Computed values

When CeK2Se4Sr (space group P2/m) (at 600 K) is calculated with r2SCAN+rVV10, the median speed of heat-carrying phonons along the lowest-κ direction is 0.98 km/s and the median τ of heat-carrying phonons along the direction of lowest κ is 5.4 ps. When C16H28CuN2O2 (space group C2/c) is calculated with PBEsol+SOC, the net spin moment is 0.02 Bohr magnetons per atom. When Ca3AuSn3Bi2 (space group P-62m) is calculated with r2SCAN+rVV10 (remark: elastically unstable), the density is 7.14 g/cc. When C7H6Cl2OS (space group P212121) is calculated with r2SCAN+rVV10, the hull distance is 262 meV/atom, the atomisation energy per atom is 4.64 eV per atom and the density is 1.67 g/cc. We ran r²SCAN on AcO3PdRb (space group C2/m) and found that its hull distance is 0.0 meV/atom, its atomisation energy per atom is 4.94 eV per atom, its density is 7.26 g/cc and its heat of formation with spin-orbit effects included is -2.129 eV per atom. We ran HSE06 on pseudobrookite-type Al2O5Ti and found that its calculated energy band gap is 4.71 eV. We ran r²SCAN on interstitial S in NbGeSb (space group P4/nmm) and found that its binding energy Eb of one inserted S atom is -3.86 eV, its change in cell volume induced by one extra sulfur atom is 30.7 Å³ and its change in total magnetization of the cell upon insertion of one S atom is 0.00 Bohr magnetons. When ordered Sr0.5Ca0.5Co2Ga2 (space group F222) (1 + 1 superlattice) is calculated with HSE06 (remark: doubtful), the direction-averaged hole mass mh (harmonic mean) is 0.307 m₀.